When CaLaCd2 (Fm-3m) is calculated with r²SCAN+rVV10, the cell volume V is 458.8 Å³ and the number of atoms in the cell is 16.
When LaIr3 (R-3m) is calculated with r²SCAN, the unit cell volume (hexagonal axes, 36 atoms) is 667.4 Å³.
When Na3PTe4 (Pmn2_1) is calculated with PET-OMat-S (machine-learned potential), the unit cell volume (16 atoms) is 545.7 Å³.
We ran r²SCAN on PrNiSi (P4/nmm) and found that its volume of the conventional unit cell (Z = 2) is 114.2 Å³.
When AuCs (F-43m) is calculated with r²SCAN, the volume of the unit cell (8 atoms) is 537.4 Å³.
When PmI3 (P63/mmc) is calculated with r²SCAN+rVV10, the unit cell volume is 395.6 Å³, the number of atoms in the cell is 8 and the volume per atom is 49.45 Å³.
We ran r²SCAN on Al6Pt2CaSr (Amm2) and found that its volume of the conventional unit cell is 404.2 Å³ and its number of formula units Z is 2.
When B1 YSb is calculated with PBE, the unit cell volume (Z = 4) is 239.9 Å³.
When H2InF5 (P1) is calculated with rVV10, the conventional cell volume is 96.83 Å³ and the number of formula units Z is 1.
We ran PBE+D3(BJ) on MoSSe (P-6m2) and found that its conventional cell volume (6 atoms) is 110.8 Å³.
When MnMoCr2O8 (Cm) is calculated with SevenNet-l3i5 (machine-learned potential), the volume of the conventional unit cell is 300.7 Å³, the number of atoms in the cell is 24 and the volume per atom is 12.53 Å³.
When Au3PS4 (P-43m) is calculated with r²SCAN, the cell volume V is 168.5 Å³ and the number of formula units Z is 1.